{"compound": "Heusler ScPd2Al", "method": "PET-MAD, by thermodynamic integration", "Tm (universal MLIP) [K]": 1585, "uMLIP-predicted latent heat of melting [kJ/mol]": 84.4, "volume change on melting (universal potential) [%]": 6.4}
{"compound": "Ta3S2 (tantalum sulfide)", "space_group": "Aem2, #39", "method": "PET-MAD, by thermodynamic integration", "Tm (universal MLIP) [K]": 1936, "uMLIP-predicted latent heat of melting [kJ/mol]": 123.5, "volume change on melting (universal potential) [%]": 4.2}
{"compound": "intermetallic ScRuZn2", "space_group": "I4/mmm, #139", "method": "PET-MAD, by thermodynamic integration", "Tm (universal MLIP) [K]": 1278, "uMLIP-predicted latent heat of melting [kJ/mol]": 83.2, "volume change on melting (universal potential) [%]": 8.7}
{"compound": "intermetallic ScNi4Au", "space_group": "F-43m, #216", "method": "PET-OMat, by thermodynamic integration", "Tm (universal MLIP) [K]": 1391, "uMLIP-predicted latent heat of melting [kJ/mol]": 137.4, "volume change on melting (universal potential) [%]": 6.7}